Calculated properties

formula; theory; interface energy [J/m^2]
ScZn/β-Ga₂O₃(001) stack; DFT-r2SCAN; -3.76
Hf₂Si/Si(111) stack, with Sr segregation; DFT-r2SCAN; 0.84
α-FeSi₂/Si(001) stack, with Pt segregation; DFT-r2SCAN; 0.87
Zr₅Si₃/Si(001) stack, with Pt segregation; DFT-r2SCAN; 0.539
PdIn/GaAs(001) stack; DFT-r2SCAN; 0.91
PdGa/InAlAs₂(001) stack; DFT-r2SCAN; 1.05
NbAl3 on Ga2AsP(110); DFT-r2SCAN; 1.44
Er5Si3 on Si(001), with segregated In; DFT-r2SCAN; 0.53
Zr₂Ag/Si(001) stack; DFT-r2SCAN; -1.32
Zr3Si2 on Si(111), with segregated Ir; DFT-r2SCAN; 0.34
TiH₂/6H-SiC(0001) stack; DFT-r2SCAN; 1.10
PtCoO2 on β-Ga2O3(001); DFT-r2SCAN; 0.67